hybrid DFT (HSE06) predicts that Ga2AlZn3Y6 (Immm) ([001] axis strained by +3.6%, remaining dimensions unchanged) has a calculated VBM–CBM gap of 0.00 eV.
r²SCAN+rVV10 gives a (40-1)-oriented surface of GaN5O14 (C2) (remark: may be polar) a surface formation energy of 0.28 J m-2.